Computed values

Ni6AuZn2 in C2/m / r2SCAN with spin–orbit coupling / magnetic anisotropy field H_K 3.9 T / hardness parameter κ 2.66 / spin-only magnetisation 0.28 T
Ni3RuIr3 in No. 176 / r2SCAN with spin–orbit coupling / magnetic anisotropy field H_K 14 T / hardness parameter κ 5.09 / theoretical (BH)_max 15 kJ/m³ / spin-only magnetisation 0.27 T